First-principles data

With DFT-PBEsol, we obtain for tetragonal CaB2O4 in I4/m an average electron effective mass of 1.31 m_0.
Calculations on triclinic CuSeO3 in P-1 with DFT (r2SCAN) yield an average electron effective mass of 22.00 m_0.
With r2SCAN+U, we obtain for trigonal CaAgCrF6 in P-31c an average electron effective mass of 3.20 m_0.
With r2SCAN+rVV10, we obtain for monoclinic Rb2RuI2Cl4 in C2/m an average electron effective mass of 2.00 m_0.